First-principles data

hafnium zirconate [#7], complex of substitutional W on the Hf site and substitutional Y on the Hf site (WHf–YHf), chemically ordered alloy | DFT-HSE06 (remark: some electrons of W_Hf–Y_Hf(-5) may be the host's own; W_Hf–Y_Hf(-5) may not be converged; shallow levels aren't counted) | minimum stable charge: -5 e
alpha-quartz SiO2 [P3221], Mg on Si's site next to Mg on Si's site | DFT-HSE06 (remark: Mg_Si–Mg_Si(-4) may not be converged; Mg_Si–Mg_Si can rearrange into a lower defect; shallow levels aren't counted) | minimum stable charge: -4 e
InGaZnO4 [P2/m], N on O's site next to a vacancy of Zn, an ordered alloy | DFT-HSE06 (remark: N_O–v_Zn can rearrange into a lower defect; shallow levels aren't counted) | minimum stable charge: -2 e
monoclinic zirconium(IV) oxide, complex of substitutional Al on the Zr site and substitutional C on the O site (AlZr–CO) | DFT-HSE06 (remark: shallow levels aren't counted) | minimum stable charge: -3 e
cubic Sc2O3 [Ia-3], N on O's site next to a vacancy of O | DFT-HSE06 (remark: shallow levels aren't counted) | minimum stable charge: -1 e
monoclinic HfO2 [P21/c], Si on Hf's site next to Ta on Hf's site | DFT-HSE06 (remark: some electrons of Si_Hf–Ta_Hf(-3) may be the host's own; shallow levels aren't counted) | minimum stable charge: -3 e
cubic BAs [F-43m], Si on As's site next to a vacancy of As | DFT-HSE06 (remark: Si_As–v_As(-2) can rearrange into a lower defect; shallow levels aren't counted) | minimum stable charge: -2 e
hexagonal lanthanum sesquioxide [#164], complex of substitutional Ge on the La site and a vacant La site (GeLa–VLa) | DFT-HSE06 (remark: some electrons of Ge_La–v_La(-6) may be the host's own; Ge_La–v_La(-6) may not be converged; Ge_La–v_La can rearrange into a lower defect; the host may rearrange around Ge_La–v_La(-6); shallow levels aren't counted) | minimum stable charge: -6 e
sinoite (disilicon dinitride oxide), complex of substitutional P on the Si site and H in an interstitial position (P_Si–Hᵢ) | DFT-HSE06 (remark: some electrons of P_Si–H_i(-4) may be the host's own; P_Si–H_i(-4) may not be converged; the host may rearrange around P_Si–H_i(-4); shallow levels aren't counted) | minimum stable charge: -4 e